Calculated properties

## LiGe2MoO6 [C2/c, #15]
r2SCAN+U results
formation enthalpy: -2.01 eV per atom

## ZrPdPt2 [Cmcm]
DFT-r2SCAN results
formation enthalpy: -1.04 eV per atom

## KReF6 [R-3m, #166]
DFT-r2SCAN results
formation enthalpy: -2.63 eV per atom

## Y4ThN4 [I4/m, #87]
DFT-r2SCAN results
formation enthalpy: -1.63 eV per atom

## (Br3)(AsF6) [P-1, #2]
r2SCAN+rVV10 results
formation enthalpy: -1.55 eV per atom

## YAgNiF6 [P-31c, #163]
r2SCAN+U results
formation enthalpy: -2.92 eV per atom

## Zr2CoNiGeSb [R3m, #160]
DFT-r2SCAN results
formation enthalpy: -0.80 eV per atom

## davemaoite (calcium metasilicate) [Pm-3m, #221]
DFT-r2SCAN results
formation enthalpy: -3.08 eV per atom
expt.: CaSiO3 (phase not stated): formation enthalpy = -378.6 kcal/mol, or -3.284 eV/atom (298 K)